Simulation summary

According to r²SCAN+D3(BJ), Bi2Te3-type indium(III) telluride [R-3m] has a conventional cell volume (hexagonal axes) of 462.9 Å³, a number of formula units Z of 3 and a volume per atom of 30.86 Å³.
According to HSE06, orthorhombic PtRu3 [Imm2] has a volume of the conventional unit cell (Z = 2) of 109.2 Å³.
At the SCAN+rVV10 level, BiInTe3 [R3m] shows a unit cell volume (hexagonal axes, Z = 3) of 492.7 Å³ and a volume per atom of 32.84 Å³.
According to rev-vdW-DF2, Ge6PbSe8 [R-3] has a conventional cell volume (hexagonal axes, Z = 3) of 1167 Å³ and a volume per atom of 25.94 Å³.
At the r2SCAN level, triclinic F40Ga8NiSn7 [P1] shows a volume of the conventional unit cell of 761.0 Å³ and a number of formula units Z of 1.
At the PBE level, hexagonal GeSn [P63mc] shows a cell volume (4 atoms) of 119.9 Å³.
According to r2SCAN, rhombohedral Cu2Rb3Se8Ti3Tl [R-3m] has a unit cell volume (hexagonal axes, 51 atoms) of 1246 Å³.
According to r2SCAN, monoclinic Au3SiSn3 [Cm] has a unit cell volume of 317.3 Å³, a number of formula units Z of 2 and a volume per atom of 22.66 Å³.
At the r²SCAN+rVV10 level, trigonal BaBr6NaTb [P-31c] shows a volume of the conventional unit cell of 638.1 Å³ and a number of formula units Z of 2.
At the r2SCAN level, monoclinic Ge3O8Pb [C2/m] shows a volume of the conventional unit cell of 249.7 Å³, a number of atoms in the cell of 24 and a volume per atom of 10.40 Å³.
According to r²SCAN+D3(BJ), triclinic In2STe [P1] has a cell volume V of 115.8 Å³ and a number of formula units Z of 1.
According to r2SCAN, Sr2YSnN3 [P21/m] has a unit cell volume of 1333 Å³ and a number of formula units Z of 10.
According to r²SCAN+rVV10, orthorhombic In4Se3 (tetraindium triselenide) [Pnnm] has a volume of the conventional unit cell (28 atoms) of 777.8 Å³.
According to PBE, cubic CdCr2Te4 [Fd-3m] has a cell volume V of 1600 Å³ and a number of atoms in the cell of 56.
At the PBE level, orthorhombic As5GaIn4 [Imm2] shows a volume of the unit cell of 567.1 Å³ and a number of formula units Z of 2.
At the SevenNet-0 (machine-learned potential) level, orthorhombic HfSi4Ti [Amm2] shows a unit cell volume of 186.4 Å³ and a number of formula units Z of 2.
According to r2SCAN, triclinic As2Cd2GeP2Si [P1] has a unit cell volume of 185.5 Å³, a number of formula units Z of 1 and a volume per atom of 23.18 Å³.
At the SevenNet-0 (machine-learned potential) level, tetragonal Ga2Ni5Si [I4/mmm] shows a cell volume (16 atoms) of 185.4 Å³ and a volume per atom of 11.59 Å³.
At the r2SCAN level, Y15CoO16(O2)8 [Cm] shows a unit cell volume of 1215 Å³, a number of atoms in the cell of 96 and a volume per atom of 12.66 Å³.
According to r2SCAN, triclinic MgO6SSr2 [P-1] has a unit-cell volume of 261.8 Å³, a number of atoms in the cell of 20 and a volume per atom of 13.09 Å³.
At the r2SCAN level, rhombohedral Be3Cd2S2Te3 [R3m] shows a unit cell volume (hexagonal axes) of 714.4 Å³ and a number of atoms in the cell of 30.
At the r²SCAN+rVV10 level, tetragonal PbSe (lead selenide) [I4/mmm] shows a cell volume V of 115.8 Å³ and a number of atoms in the cell of 4.
At the r2SCAN level, monoclinic La5Nb2O12 [C2/m] shows a volume of the unit cell of 593.0 Å³, a number of atoms in the cell of 38 and a volume per atom of 15.61 Å³.
At the r2SCAN level, rhombohedral N2Ti3 [R-3c] shows a unit cell volume (hexagonal axes) of 335.5 Å³ and a number of atoms in the cell of 30.
At the r2SCAN level, monoclinic Al2P4Sr3 [C2/c] shows a cell volume V (Z = 4) of 896.0 Å³.
According to r2SCAN, hexagonal Ga3PtSc3Si2 [P-62m] has a cell volume (9 atoms) of 152.3 Å³.
According to r2SCAN, orthorhombic CoGeLu [Pnma] has a conventional cell volume of 199.9 Å³, a number of formula units Z of 4 and a volume per atom of 16.66 Å³.
At the PET-OMat-S (machine-learned potential) level, rhombohedral Sc2O3 (scandium oxide) [R-3c] shows a cell volume (hexagonal axes, 30 atoms) of 358.6 Å³ and a volume per atom of 11.95 Å³.
At the r²SCAN+D3(BJ) level, monoclinic L-histidine (C6H9N3O2) shows a unit cell volume of 336.7 Å³ and a number of atoms in the cell of 40.
At the LDA level, trigonal Ba3Nb2O9Sr [P-3m1] shows a volume of the conventional unit cell of 225.3 Å³ and a number of formula units Z of 1.
According to MS0, orthorhombic CdPbSTe [Pmm2] has a cell volume V of 119.2 Å³ and a number of formula units Z of 1.
According to rev-vdW-DF2, hexagonal MoS8W3 [P-6m2] has a volume of the conventional unit cell of 215.4 Å³ and a number of formula units Z of 1.